First-principles data

PbMgIn2Br6 [R3]
functional: r²SCAN+rVV10
electron mass (in the ab plane): 1.0 m_e
electron mass (along c): 0.77 m_e